r2SCAN with HSE06 band edges gives a silicon vacancy in cadmium silicon diphosphide (I-42d) a ZPL energy for electron capture by the +2 charge state of 1.36 eV, a Franck-Condon shift dFC for capture of an electron by a center of charge +2 of 0.47 eV, a mean phonon energy of the q → q − 1 electron-capture transition with q = +2 of 22 meV, a lower-bound Huang-Rhys factor for capture of an electron by the defect with charge +2 of 21.3, a classical ΔEb for nonradiative electron capture at charge +2 of 0.43 eV and a photoluminescence peak energy for radiative recombination of a conduction-band electron with the defect in charge state +2 of 0.90 eV.